Calculations on MgZrN2 (Fd-3m, No. 227) with r2SCAN yield a unit cell volume of 736.0 Å³ and a number of formula units Z of 16.
Calculations on CaGeIn4O8 (R3m) with LDA yield a unit-cell volume (hexagonal axes) of 567.5 Å³, a number of atoms in the cell of 42 and a volume per atom of 13.51 Å³.
With HSE06, we obtain for Ni6Cr2O9 (P-31m, No. 162) a volume of the conventional unit cell of 160.8 Å³ and a number of atoms in the cell of 17.
Calculations on Sr2FeTaO6 (Fm-3m, No. 225) with AM05 yield a cell volume (Z = 4) of 502.2 Å³.
Calculations on HfPtS4 (P2/m, No. 10) with PBE+D3(BJ) yield a volume of the unit cell (Z = 1) of 118.5 Å³.
With r2SCAN, we obtain for Y4CuAg3Se8 (P3m1, No. 156) a volume of the unit cell (16 atoms) of 408.1 Å³ and a volume per atom of 25.50 Å³.
With r2SCAN+U+rVV10, we obtain for Ni(NO3)2 (R-3, No. 148) a unit cell volume (hexagonal axes) of 1153 Å³ and a number of formula units Z of 12.
Calculations on Ge-IV with PBE yield a unit cell volume of 352.3 Å³ and a number of atoms in the cell of 16.
Calculations on HgZn2TeO6 (C2/c, No. 15) with r2SCAN yield a volume of the conventional unit cell of 566.4 Å³ and a number of atoms in the cell of 40.
Calculations on KPF6 (R-3, No. 148) with PET-MAD-S 1.6 (machine-learned potential) yield a unit cell volume (hexagonal axes) of 310.8 Å³, a number of formula units Z of 3 and a volume per atom of 12.95 Å³.
Calculations on CaRh3 (C2/m) with r2SCAN yield a unit cell volume (24 atoms) of 413.0 Å³ and a volume per atom of 17.21 Å³.
Calculations on LaFe2Si (R3m, No. 160) with PET-OMat-S (machine-learned potential) yield a unit-cell volume (hexagonal axes) of 217.8 Å³ and a number of formula units Z of 3.
With LDA, we obtain for Li2Sr2PAs (P-6m2) a unit-cell volume (6 atoms) of 129.7 Å³ and a volume per atom of 21.62 Å³.
Calculations on CaAgAs (P63/mmc) with MACE-MPA-0 (machine-learned potential) yield a unit cell volume (Z = 2) of 136.2 Å³.
Calculations on Tl7AgTi8W8O40F8 (Cm, No. 8) with r2SCANh yield a volume of the conventional unit cell (Z = 2) of 2163 Å³.
With PET-OMat-S (machine-learned potential), we obtain for W4Ag (I4/mmm, No. 139) a unit-cell volume of 165.4 Å³ and a number of atoms in the cell of 10.
Calculations on SrGa2O4 (Fd-3m, No. 227) with HSE06 yield a volume of the unit cell (56 atoms) of 700.7 Å³.
With PET-OMat-S (machine-learned potential), we obtain for Mo3Co4Sn2 (P-3m1, No. 164) a cell volume V of 130.6 Å³ and a number of atoms in the cell of 9.
With r2SCAN+U, we obtain for MnIn2F6 (P-1, No. 2) a volume of the conventional unit cell of 124.6 Å³ and a number of formula units Z of 1.
With HISS, we obtain for TiV6Mn2 (C2/m, No. 12) a unit cell volume of 227.0 Å³ and a number of formula units Z of 2.
Calculations on Ni2CuIn3 (Cmmm) with PBEsol yield a conventional cell volume (Z = 2) of 205.0 Å³.
With r2SCAN+rVV10, we obtain for RbLaSe2 (R-3m, No. 166) a volume of the unit cell (hexagonal axes, 12 atoms) of 403.6 Å³.
Calculations on delafossite YCuO2 (R-3m) with PBEsol yield a conventional cell volume (hexagonal axes) of 180.8 Å³, a number of atoms in the cell of 12 and a volume per atom of 15.07 Å³.
With r2SCAN, we obtain for Na3Mn2P3 (R-3m, No. 166) a unit cell volume (hexagonal axes, 24 atoms) of 555.8 Å³.